hcp rhenium, T/K = 300 by r2SCAN meta-GGA (remark: metallic, and in good metals electrons carry most of the heat; the lattice part leaves out scattering by electrons, so may be too high) => electronic part of the thermal conductivity at room temperature derived from the electrical resistivity via the W–F law 49 W/mK, a-axis phonon thermal conductivity κph 48 W/mK, lattice thermal conductivity along the b axis 48 W/mK, lattice thermal conductivity along [001] 69 W/mK [measured: thermal conductivity = 47.9 W/(m K) (hcp, 300 K), thermal conductivity = 49 W/(m K) (hcp, polycrystal, 300 K)]
PuCs2I5Cl [I4mm] by r2SCAN+rVV10 => shortest Pu–Cl bond length 2.57 Å, shortest Pu–I bond length 2.98 Å, shortest Cs–I bond length 4.07 Å
Pt3IrW4 [Fmm2], under uniaxial strain of -1.6% in the [010] direction by DFT (PBEsol) => DOS within ~0.2 eV of EF 0.541 states/eV per atom, strain energy 7.130 meV per atom, uniaxial tensile stress (negative in compression) -9.624 GPa
ULi2K2Se4 [C2/m], T/K = 300 by r2SCAN+rVV10 => median group speed of heat-carrying modes in the direction of best heat conduction 1.4 km/s, median lifetime of phonons carrying heat along the best-conducting direction 9.1 ps